| Crystal | Space group | Theory | Result |
|---|---|---|---|
| CaRhAl | Pbcm | r2SCAN meta-GGA | cell volume 242.4 Å³; number of atoms in the cell 12 |
| β-HgS | - | MS1 | cell volume 210.0 Å³; number of atoms in the cell 8 |
| AgScInAl | Pmmm, #47 | AM05 | cell volume (4 atoms) 75.38 Å³ |
| TaMn2 Laves phase | - | DFT (PBEsol) | cell volume (Z = 4) 152.0 Å³ |
| Pt4Ni2Ge3 | Amm2, #38 | PET-OMat-S (machine-learned potential) | cell volume 269.1 Å³; number of atoms in the cell 18 |
| GeSi7 | Cm | DFT (PBEsol) | cell volume 326.7 Å³; number of formula units Z 2 |
| SiP | R-3m, #166 | r2SCAN+D3(BJ) | cell volume (hexagonal axes) 242.2 Å³; number of formula units Z 6; volume per atom 20.18 Å³ |
| Mo3Sb7 | Im-3m, #229 | r2SCAN meta-GGA | cell volume 890.4 Å³; number of atoms in the cell 40 |
| Al7NP6 | I-4m2, #119 | PET-MAD-S 1.6+D3(BJ) (machine-learned potential) | cell volume 517.4 Å³; number of atoms in the cell 28; volume per atom 18.48 Å³ |
| AuCu4Sb | F-43m, #216 | PET-OMat-S (machine-learned potential) | cell volume 355.5 Å³; number of formula units Z 4 |
| Ta | Im-3m | DFT (PBE) | cell volume 36.47 Å³; number of atoms in the cell 2 |
| Mn3C | Pnma, #62 | DFT (PBEsol) | cell volume 141.5 Å³; number of formula units Z 4; volume per atom 8.844 Å³ |